First-principles data

orthorhombic TcPaSiH2 in Cmcm by DFT (r2SCAN) -> field gradient Vzz (Tc) -4.86 ×10²¹ V/m², field gradient's asymmetry (Tc) 0.14, quadrupole coupling size (Tc) 15.2 MHz, highest NQR line (Tc) 2.52 MHz, field gradient Vzz (Si) 2.77 ×10²¹ V/m², field gradient's asymmetry (Si) 0.39
monoclinic V2RbBr6 in C2/m by r2SCAN+U+rVV10 -> formation energy -1.29 eV/atom
tetragonal Pt3RuLa2As4 in P-4m2 by DFT (r2SCAN) -> quadrupole coupling size (Ru) 65.9 MHz, highest NQR line (Ru) 19.8 MHz
orthorhombic AgYSrTe2Se in Cmcm, evaluated at temperature T = 300 K by r2SCAN+rVV10 -> lattice thermal conductivity (a) 1.9 W/(m K), lattice thermal conductivity (b) 1.2 W/(m K), lattice thermal conductivity (c) 1.4 W/(m K)
amorphous Ti68Nb18Al14 oxide by r2SCAN+rVV10 (remark: a learned potential made the glass) -> electronic dielectric constant 5.14, static dielectric constant 27.6
tetragonal CoSrF4 in I4/mcm by r2SCAN+U -> electron density of states mass 2.2 m_e, effective density of conduction states at 300 K 8.3e+19 per cm³, distance to the next conduction band of its spin 0.40 eV, hole mass 31 m_e, hole density of states mass 18 m_e, effective density of valence states at 300 K 1.8e+21 per cm³
4H-SiC in P63mc, Be on Si's site next to S on C's site by hybrid DFT (HSE06) (remark: shallow levels aren't counted) -> highest stable charge 1 e, lowest stable charge 0 e
Mg2Pd3Cu3 in Pmmm by DFT (r2SCAN) -> elastic constant (C11) 182 GPa, elastic constant (C12) 94.2 GPa, elastic constant (C13) 117 GPa, elastic constant (C22) 189 GPa, elastic constant (C23) 114 GPa, elastic constant (C33) 154 GPa
hexagonal Kr in P63/mmc, uniaxial strain ∥ [1-100]: -1% by r2SCAN+D3(BJ) -> volume 46.1 Å³/atom
tetragonal Co3Ti2Sc in P4/mmm by DFT-PBEsol (remark: the magnetic order is undecided) -> magnetic moment 0.24 μB/atom
orthorhombic InAgSe2 (100) surface, 7.3 Å thick film by hybrid DFT (HSE06) -> surface energy 0.29 J/m2
hexagonal Mn6CaP4 in P-6m2 by DFT (r2SCAN) -> plasma frequency 2.17 eV, rms Fermi velocity 2.21 ×10⁵ m/s, resistivity times mean free path 25.0 ×10⁻¹⁶ Ω m², lowest plasma frequency 1.78 eV, highest plasma frequency 2.79 eV, resistivity times mean free path along best axis 15.8 ×10⁻¹⁶ Ω m²